K2Na2Gd4Nb2O13 in C2/c by DFT-r2SCAN → volume of the unit cell (92 atoms) 1351 Å³, volume per atom 14.69 Å³
Al2AgCu in P-6m2 by DFT-PBE → volume of the conventional unit cell (Z = 1) 61.85 Å³
Pd2CuIn in P3m1 by DFT (LDA) → unit cell volume (4 atoms) 59.98 Å³
Rh₃Ta in P6₃/mmc, #194 by r2SCAN+D3(BJ) → volume of the unit cell (24 atoms) 341.9 Å³